DFT results

When Sc$_{3}$TaO$_{7}$ (C222$_{1}$) is calculated with hybrid DFT (HSE06), the calculated least direct gap is 5.21 eV, the calculated band gap with spin-orbit coupling is 5.07 eV and the calculated least direct gap with spin-orbit coupling is 5.19 eV.
We ran hybrid DFT (HSE06) on lithium carbide (Immm) and found that its calculated least direct gap is 4.73 eV and its calculated band gap with spin-orbit coupling is 4.73 eV.
We ran hybrid DFT (HSE06) on SrUTaO$_{6}$ (P-31c) and found that its calculated least direct gap is 3.63 eV.
When Bi$_{2}$ZnZrO$_{6}$ (R3) is calculated with hybrid DFT (HSE06), the calculated least direct gap is 4.39 eV, the calculated band gap with spin-orbit coupling is 3.81 eV and the calculated least direct gap with spin-orbit coupling is 3.94 eV.